According to r2SCAN+rVV10, Cl4NaOTa [No. 5] has an electron mass within layers of 1.0 m_e, an electron density of states mass of 2.7 m_e, an effective density of conduction states at 300 K of 1.1e+20 per cm³, a distance to the next conduction band of 0.15 eV, a hole mass of 3.2 m_e and a hole mass within layers of 2.3 m_e.